Calculated properties

Within r2SCAN+rVV10, trigonal Cu2AgSe2 in P-3m1 is found to have an orbital-resolved DOS at EF for Ag 4d (eV⁻¹ per Ag atom) of 0.16, an orbital-resolved DOS at EF for Cu 3d (eV⁻¹ per Cu atom) of 0.38 and an orbital-resolved DOS at EF for Se 4p (eV⁻¹ per Se atom) of 0.71.
Within r²SCAN, Sc6Cu5In in Cmmm is found to have an orbital-resolved DOS at EF for Sc 3d (eV⁻¹ per Sc atom) of 0.76, an orbital-resolved DOS at EF for Cu 3d (eV⁻¹ per Cu atom) of 0.10, an orbital-resolved DOS at EF for In 5s (eV⁻¹ per In atom) of 0.022 and an orbital-resolved DOS at EF for In 5p (eV⁻¹ per In atom) of 0.40.
tetragonal InIrRhTi in I-4m2 was studied in r²SCAN, where its orbital-resolved DOS at EF for Ti 3d (eV⁻¹ per Ti atom) equals 0.42, its orbital-resolved DOS at EF for Rh 4d (eV⁻¹ per Rh atom) equals 0.25, its orbital-resolved DOS at EF for Ir 5d (eV⁻¹ per Ir atom) equals 0.20, its orbital-resolved DOS at EF for In 5s (eV⁻¹ per In atom) equals 0.016 and its orbital-resolved DOS at EF for In 5p (eV⁻¹ per In atom) equals 0.14.
Within r²SCAN, orthorhombic Al2Cu3Ca in Cmcm is found to have an orbital-resolved DOS at EF for Ca 3d (eV⁻¹ per Ca atom) of 0.43, an orbital-resolved DOS at EF for Cu 3d (eV⁻¹ per Cu atom) of 0.084 and an orbital-resolved DOS at EF for Al 3p (eV⁻¹ per Al atom) of 0.40.
hexagonal GaRuZr in P-62m was studied in r²SCAN, where its orbital-resolved DOS at EF for Zr 4d (eV⁻¹ per Zr atom) equals 0.44, its orbital-resolved DOS at EF for Ru 4d (eV⁻¹ per Ru atom) equals 0.21, its orbital-resolved DOS at EF for Ga 4s (eV⁻¹ per Ga atom) equals 0.013 and its orbital-resolved DOS at EF for Ga 4p (eV⁻¹ per Ga atom) equals 0.11.
Within r²SCAN, cubic RhCoV6 in Pm-3 is found to have an orbital-resolved DOS at EF for V 3d (eV⁻¹ per V atom) of 0.56, an orbital-resolved DOS at EF for Co 3d (eV⁻¹ per Co atom) of 0.63 and an orbital-resolved DOS at EF for Rh 4d (eV⁻¹ per Rh atom) of 0.17.
Within r²SCAN, orthorhombic Rh3Sc2Y3 in Cmcm is found to have an orbital-resolved DOS at EF for Y 4d (eV⁻¹ per Y atom) of 0.87, an orbital-resolved DOS at EF for Sc 3d (eV⁻¹ per Sc atom) of 0.52 and an orbital-resolved DOS at EF for Rh 4d (eV⁻¹ per Rh atom) of 0.19.
tetragonal AlFe6Si in P4/mmm was studied in r²SCAN, where its orbital-resolved DOS at EF for Fe 3d (eV⁻¹ per Fe atom) equals 0.66, its orbital-resolved DOS at EF for Al 3p (eV⁻¹ per Al atom) equals 0.21 and its orbital-resolved DOS at EF for Si 3p (eV⁻¹ per Si atom) equals 0.27.
tetragonal SnSc3O in P4/mbm was studied in r²SCAN, where its orbital-resolved DOS at EF for Sc 3d (eV⁻¹ per Sc atom) equals 0.88, its orbital-resolved DOS at EF for Sn 5s (eV⁻¹ per Sn atom) equals 0.015, its orbital-resolved DOS at EF for Sn 5p (eV⁻¹ per Sn atom) equals 0.12 and its orbital-resolved DOS at EF for O 2p (eV⁻¹ per O atom) equals 0.032.
hexagonal LaRb2F6 in P-62m was studied in r²SCAN, where its orbital-resolved DOS at EF for La 5d (eV⁻¹ per La atom) equals 0.004, its orbital-resolved DOS at EF for La 4f (eV⁻¹ per La atom) equals 0.004 and its orbital-resolved DOS at EF for F 2p (eV⁻¹ per F atom) equals 1.52.
tetragonal Cu2Pd9Co in P4/mmm was studied in r²SCAN, where its orbital-resolved DOS at EF for Co 3d (eV⁻¹ per Co atom) equals 0.61, its orbital-resolved DOS at EF for Pd 4d (eV⁻¹ per Pd atom) equals 0.97 and its orbital-resolved DOS at EF for Cu 3d (eV⁻¹ per Cu atom) equals 0.16.
cubic PbPtLuLi in F-43m was studied in r²SCAN, where its orbital-resolved DOS at EF for Lu 5d (eV⁻¹ per Lu atom) equals 0.014, its orbital-resolved DOS at EF for Lu 4f (eV⁻¹ per Lu atom) equals 0.00, its orbital-resolved DOS at EF for Pt 5d (eV⁻¹ per Pt atom) equals 0.00, its orbital-resolved DOS at EF for Pb 6s (eV⁻¹ per Pb atom) equals 0.00 and its orbital-resolved DOS at EF for Pb 6p (eV⁻¹ per Pb atom) equals 0.002.
Within r²SCAN, Hf2NiIr3Si4 in P-4m2 is found to have an orbital-resolved DOS at EF for Hf 5d (eV⁻¹ per Hf atom) of 0.73, an orbital-resolved DOS at EF for Ni 3d (eV⁻¹ per Ni atom) of 0.38, an orbital-resolved DOS at EF for Ir 5d (eV⁻¹ per Ir atom) of 0.39 and an orbital-resolved DOS at EF for Si 3p (eV⁻¹ per Si atom) of 0.26.
tetragonal Ag2MgSb in P4/mmm was studied in r²SCAN, where its orbital-resolved DOS at EF for Ag 4d (eV⁻¹ per Ag atom) equals 0.039, its orbital-resolved DOS at EF for Sb 5s (eV⁻¹ per Sb atom) equals 0.033 and its orbital-resolved DOS at EF for Sb 5p (eV⁻¹ per Sb atom) equals 0.40.
Within r²SCAN, orthorhombic Nb5Sr5O17 in Pnnm is found to have an orbital-resolved DOS at EF for Sr 4d (eV⁻¹ per Sr atom) of 0.019, an orbital-resolved DOS at EF for Nb 4d (eV⁻¹ per Nb atom) of 0.62 and an orbital-resolved DOS at EF for O 2p (eV⁻¹ per O atom) of 0.034.
rhombohedral Al6PdLa2Si4 in R-3m was studied in r²SCAN, where its orbital-resolved DOS at EF for La 5d (eV⁻¹ per La atom) equals 0.50, its orbital-resolved DOS at EF for La 4f (eV⁻¹ per La atom) equals 0.066, its orbital-resolved DOS at EF for Pd 4d (eV⁻¹ per Pd atom) equals 0.071, its orbital-resolved DOS at EF for Al 3p (eV⁻¹ per Al atom) equals 0.15 and its orbital-resolved DOS at EF for Si 3p (eV⁻¹ per Si atom) equals 0.14.
Within r²SCAN, CaRh2Sn in P4/mmm is found to have an orbital-resolved DOS at EF for Ca 3d (eV⁻¹ per Ca atom) of 0.054, an orbital-resolved DOS at EF for Rh 4d (eV⁻¹ per Rh atom) of 0.25, an orbital-resolved DOS at EF for Sn 5s (eV⁻¹ per Sn atom) of 0.039 and an orbital-resolved DOS at EF for Sn 5p (eV⁻¹ per Sn atom) of 0.17.
Within r²SCAN, tetragonal Pt3PdLa2As4 in P-4m2 is found to have an orbital-resolved DOS at EF for La 5d (eV⁻¹ per La atom) of 0.23, an orbital-resolved DOS at EF for La 4f (eV⁻¹ per La atom) of 0.070, an orbital-resolved DOS at EF for Pd 4d (eV⁻¹ per Pd atom) of 0.25, an orbital-resolved DOS at EF for Pt 5d (eV⁻¹ per Pt atom) of 0.19, an orbital-resolved DOS at EF for As 4s (eV⁻¹ per As atom) of 0.024 and an orbital-resolved DOS at EF for As 4p (eV⁻¹ per As atom) of 0.23.
Within r²SCAN, LaPt2Ga3 in Cmcm is found to have an orbital-resolved DOS at EF for La 5d (eV⁻¹ per La atom) of 0.67, an orbital-resolved DOS at EF for La 4f (eV⁻¹ per La atom) of 0.083, an orbital-resolved DOS at EF for Pt 5d (eV⁻¹ per Pt atom) of 0.23, an orbital-resolved DOS at EF for Ga 4s (eV⁻¹ per Ga atom) of 0.024 and an orbital-resolved DOS at EF for Ga 4p (eV⁻¹ per Ga atom) of 0.23.
orthorhombic Ru2Ca3SrO8 in Iba2 was studied in r²SCAN, where its orbital-resolved DOS at EF for Sr 4d (eV⁻¹ per Sr atom) equals 0.021, its orbital-resolved DOS at EF for Ca 3d (eV⁻¹ per Ca atom) equals 0.022, its orbital-resolved DOS at EF for Ru 4d (eV⁻¹ per Ru atom) equals 0.90 and its orbital-resolved DOS at EF for O 2p (eV⁻¹ per O atom) equals 0.090.
TaV4W5 in P4/mmm was studied in r²SCAN, where its orbital-resolved DOS at EF for Ta 5d (eV⁻¹ per Ta atom) equals 0.47, its orbital-resolved DOS at EF for V 3d (eV⁻¹ per V atom) equals 0.82 and its orbital-resolved DOS at EF for W 5d (eV⁻¹ per W atom) equals 0.62.
hexagonal ZnCuTi4C2 in P-6m2 was studied in r²SCAN, where its orbital-resolved DOS at EF for Ti 3d (eV⁻¹ per Ti atom) equals 0.81, its orbital-resolved DOS at EF for Cu 3d (eV⁻¹ per Cu atom) equals 0.15, its orbital-resolved DOS at EF for Zn 3d (eV⁻¹ per Zn atom) equals 0.012 and its orbital-resolved DOS at EF for C 2p (eV⁻¹ per C atom) equals 0.080.
orthorhombic Zn2Au3Ag3 in Cmcm was studied in r²SCAN, where its orbital-resolved DOS at EF for Ag 4d (eV⁻¹ per Ag atom) equals 0.049, its orbital-resolved DOS at EF for Au 5d (eV⁻¹ per Au atom) equals 0.067 and its orbital-resolved DOS at EF for Zn 3d (eV⁻¹ per Zn atom) equals 0.005.
orthorhombic Ag14MgGe in Amm2 was studied in r²SCAN, where its orbital-resolved DOS at EF for Ag 4d (eV⁻¹ per Ag atom) equals 0.041, its orbital-resolved DOS at EF for Ge 4s (eV⁻¹ per Ge atom) equals 0.083 and its orbital-resolved DOS at EF for Ge 4p (eV⁻¹ per Ge atom) equals 0.60.